Computed values

| compound | space group | functional | remark | result |
|---|---|---|---|---|
| La4 Mg1 Pd15 | #123 | DFT-r2SCAN | - | energy above the hull (EAH) 12 meV atom⁻¹; cohesive energy 4.69 eV/atom; electronic DOS g(EF) 0.45 per eV per atom; band value of the electronic specific heat coefficient 21.4 mJ/(mol K²); ρ 10.09 g cm⁻³ |
| Au3 Co2 Zr3 | #189 | DFT-r2SCAN | - | energy above the hull (EAH) 22 meV atom⁻¹; cohesive energy 5.08 eV/atom; electronic DOS g(EF) 0.55 per eV per atom; band value of the electronic specific heat coefficient 10.40 mJ/(mol K²); ρ 11.79 g cm⁻³; E_form (SOC) -0.504 eV/atom |
| Ba3 In11 | #71 | DFT-r2SCAN | - | energy above the hull (EAH) 43 meV atom⁻¹; cohesive energy 2.81 eV/atom; electronic DOS g(EF) 0.41 per eV per atom; band value of the electronic specific heat coefficient 13.6 mJ/(mol K²); ρ 6.60 g cm⁻³ |
| Ni2 Sn1 Tb2 | #71 | DFT-r2SCAN | 4f levels left out | energy above the hull (EAH) 12 meV atom⁻¹; electronic DOS g(EF) 0.63 per eV per atom; band value of the electronic specific heat coefficient 7.45 mJ/(mol K²); ρ 9.29 g cm⁻³; E_form (SOC) -0.603 eV/atom |
| Ca1 Cs2 F12 Zn3 | #166 | DFT-r2SCAN | - | energy above the hull (EAH) 24 meV atom⁻¹; cohesive energy 3.74 eV/atom; electronic DOS g(EF) 0.27 per eV per atom; band value of the electronic specific heat coefficient 11.7 mJ/(mol K²); ρ 4.18 g cm⁻³ |
| In1 Ir1 Mg1 | #47 | DFT-r2SCAN | - | energy above the hull (EAH) 23 meV atom⁻¹; cohesive energy 4.13 eV/atom; electronic DOS g(EF) 0.30 per eV per atom; band value of the electronic specific heat coefficient 2.13 mJ/(mol K²); ρ 8.97 g cm⁻³; E_form (SOC) -0.370 eV/atom |
| Ba2 Bi3 La4 N2 | #139 | r2SCAN+rVV10 | - | energy above the hull (EAH) 81 meV atom⁻¹; cohesive energy 4.82 eV/atom; electronic DOS g(EF) 0.29 per eV per atom; band value of the electronic specific heat coefficient 7.6 mJ/(mol K²); ρ 7.04 g cm⁻³; E_form (SOC) -1.297 eV/atom |
| MnScInS4 | Imma | DFT-r2SCAN | - | energy above the hull (EAH) 27 meV atom⁻¹; cohesive energy 4.44 eV/atom; electronic DOS g(EF) 0.009 per eV per atom; band value of the electronic specific heat coefficient 0.14 mJ/(mol K²); ρ 3.73 g cm⁻³ |
| Cd6 Sc1 Zr1 | #187 | DFT-r2SCAN | - | energy above the hull (EAH) 3 meV atom⁻¹; cohesive energy 2.20 eV/atom; electronic DOS g(EF) 0.40 per eV per atom; band value of the electronic specific heat coefficient 7.60 mJ/(mol K²); ρ 8.03 g cm⁻³ |
| YZn4Ga2 | Cmmm | DFT-r2SCAN | - | energy above the hull (EAH) 46 meV atom⁻¹; cohesive energy 2.57 eV/atom; electronic DOS g(EF) 0.27 per eV per atom; band value of the electronic specific heat coefficient 4.48 mJ/(mol K²); ρ 6.88 g cm⁻³ |
| Al3 Fe1 Y2 | #194 | DFT-r2SCAN | - | energy above the hull (EAH) 12 meV atom⁻¹; cohesive energy 4.39 eV/atom; electronic DOS g(EF) 0.64 per eV per atom; band value of the electronic specific heat coefficient 9.06 mJ/(mol K²); ρ 4.48 g cm⁻³ |
| Ba4PdCu3 | Pmm2 | DFT-r2SCAN | - | energy above the hull (EAH) 54 meV atom⁻¹; cohesive energy 3.13 eV/atom; electronic DOS g(EF) 0.75 per eV per atom; band value of the electronic specific heat coefficient 14.16 mJ/(mol K²); ρ 5.42 g cm⁻³ |